Calculated properties

We ran r²SCAN+rVV10 shifted to the HSE06 gap on Pt₂RhO₆ in C2/m, monoclinic and found that its calculated absorption onset relative to the band gap is 0.19 eV, its direct optical absorption onset E_onset at 10 μm⁻¹ is 1.38 eV, its optical absorption coefficient for vertical transitions at a wavelength of 589 nm is 12 per μm and its ideal solar cell efficiency η (thickness L = 0.5 μm, direct absorption) is 27.3 %. When BaTcO₄Br in C2/m, monoclinic is calculated with r²SCAN+rVV10 shifted to the HSE06 gap, the calculated absorption onset relative to the band gap is 0.19 eV, the direct optical absorption onset E_onset at 10 μm⁻¹ is 2.73 eV, the optical absorption coefficient for vertical transitions at a wavelength of 589 nm is 0.00 per μm and the ideal solar cell efficiency η (thickness L = 0.5 μm, direct absorption) is 12.2 %. We ran r²SCAN+rVV10 shifted to the HSE06 gap on RbAtBr₂ in R3̄m, rhombohedral and found that its calculated absorption onset relative to the band gap is 0.49 eV, its optical absorption coefficient for vertical transitions at a wavelength of 589 nm is 0.00 per μm and its ideal solar cell efficiency η (thickness L = 0.5 μm, direct absorption) is 2.6 %. When Sr₂PAt in R3̄m, rhombohedral is calculated with r²SCAN+rVV10 shifted to the HSE06 gap, the calculated absorption onset relative to the band gap is 0.10 eV, the direct optical absorption onset E_onset at 10 μm⁻¹ is 2.81 eV, the optical absorption coefficient for vertical transitions at a wavelength of 589 nm is 0.00 per μm and the ideal solar cell efficiency η (thickness L = 0.5 μm, direct absorption) is 12.7 %. When CsKCo₂Br₈ in P1̄, triclinic is calculated with r²SCAN+U+rVV10 shifted to the HSE06 gap, the calculated absorption onset relative to the band gap is 0.04 eV, the direct optical absorption onset E_onset at 10 μm⁻¹ is 2.30 eV, the optical absorption coefficient for vertical transitions at a wavelength of 589 nm is 0.00 per μm and the ideal solar cell efficiency η (thickness L = 0.5 μm, direct absorption) is 18.5 %. When Ag₈GeS₆ in Pmn2₁, orthorhombic is calculated with r²SCAN shifted to the HSE06 gap, the calculated absorption onset relative to the band gap is 0.07 eV, the direct optical absorption onset E_onset at 10 μm⁻¹ is 2.85 eV, the optical absorption coefficient for vertical transitions at a wavelength of 589 nm is 5.8 per μm and the ideal solar cell efficiency η (thickness L = 0.5 μm, direct absorption) is 30.5 %. We ran r²SCAN shifted to the HSE06 gap on LaMgCuP2 in P3m1 and found that its calculated absorption onset relative to the band gap is 0.79 eV, its direct optical absorption onset E_onset at 10 μm⁻¹ is 2.04 eV, its optical absorption coefficient for vertical transitions at a wavelength of 589 nm is 18 per μm and its ideal solar cell efficiency η (thickness L = 0.5 μm, direct absorption) is 12.5 %. We ran r²SCAN shifted to the HSE06 gap on Tl₂MgNp₃O₁₂ in C2/m, monoclinic and found that its calculated absorption onset relative to the band gap is 0.07 eV, its direct optical absorption onset E_onset at 10 μm⁻¹ is 3.98 eV, its optical absorption coefficient for vertical transitions at a wavelength of 589 nm is 0.00 per μm and its ideal solar cell efficiency η (thickness L = 0.5 μm, direct absorption) is 3.0 %. We ran r²SCAN+rVV10 shifted to the HSE06 gap on BiCu₂AlSe₄ in I4̄2m, tetragonal and found that its calculated absorption onset relative to the band gap is 0.92 eV, its direct optical absorption onset E_onset at 10 μm⁻¹ is 2.30 eV, its optical absorption coefficient for vertical transitions at a wavelength of 589 nm is 5.4 per μm and its ideal solar cell efficiency η (thickness L = 0.5 μm, direct absorption) is 10.2 %. We ran r²SCAN+rVV10 shifted to the HSE06 gap on Zn4MnTe5 in I-4 and found that its calculated absorption onset relative to the band gap is 0.03 eV, its direct optical absorption onset E_onset at 10 μm⁻¹ is 3.07 eV, its optical absorption coefficient for vertical transitions at a wavelength of 589 nm is 0.00 per μm and its ideal solar cell efficiency η (thickness L = 0.5 μm, direct absorption) is 11.2 %. When NaAg₅F₈ in C2, monoclinic is calculated with r²SCAN shifted to the HSE06 gap, the calculated absorption onset relative to the band gap is 0.11 eV, the direct optical absorption onset E_onset at 10 μm⁻¹ is 1.71 eV and the ideal solar cell efficiency η (thickness L = 0.5 μm, direct absorption) is 26.7 %. When RaFeRuO₆ in P312, trigonal is calculated with r²SCAN+U shifted to the HSE06 gap, the calculated absorption onset relative to the band gap is 0.42 eV, the direct optical absorption onset E_onset at 10 μm⁻¹ is 2.39 eV, the optical absorption coefficient for vertical transitions at a wavelength of 589 nm is 1.6 per μm and the ideal solar cell efficiency η (thickness L = 0.5 μm, direct absorption) is 22.8 %. When WMo₂Te₂Se₄ in P3m1, trigonal is calculated with r²SCAN+rVV10 shifted to the HSE06 gap, the calculated absorption onset relative to the band gap is 0.70 eV, the direct optical absorption onset E_onset at 10 μm⁻¹ is 1.70 eV, the optical absorption coefficient for vertical transitions at a wavelength of 589 nm is 25 per μm and the ideal solar cell efficiency η (thickness L = 0.5 μm, direct absorption) is 14.5 %. When bismuth copper oxysulfide in P4/nmm, tetragonal is calculated with r²SCAN shifted to the HSE06 gap, the calculated absorption onset relative to the band gap is 0.17 eV, the direct optical absorption onset E_onset at 10 μm⁻¹ is 2.53 eV, the optical absorption coefficient for vertical transitions at a wavelength of 589 nm is 3.5 per μm and the ideal solar cell efficiency η (thickness L = 0.5 μm, direct absorption) is 26.0 %. When Ce4AuN4Br3 in Amm2 is calculated with r²SCAN shifted to the HSE06 gap, the calculated absorption onset relative to the band gap is 0.00 eV, the direct optical absorption onset E_onset at 10 μm⁻¹ is 2.20 eV, the optical absorption coefficient for vertical transitions at a wavelength of 589 nm is 0.00 per μm and the ideal solar cell efficiency η (thickness L = 0.5 μm, direct absorption) is 20.4 %. We ran r²SCAN shifted to the HSE06 gap on AgCuInCl₆ in C2, monoclinic and found that its calculated absorption onset relative to the band gap is 0.30 eV, its direct optical absorption onset E_onset at 10 μm⁻¹ is 2.18 eV, its optical absorption coefficient for vertical transitions at a wavelength of 589 nm is 4.6 per μm and its ideal solar cell efficiency η (thickness L = 0.5 μm, direct absorption) is 18.0 %.